Computed values

r2SCAN+rVV10 gives Sn3Bi2Sb6 (R-3m) an optical reflectivity R at 450 nm of 84 %, an optical reflectivity R at 550 nm of 84 %, an optical reflectivity R at 633 nm of 82 % and an optical reflectivity R at 650 nm of 82 %.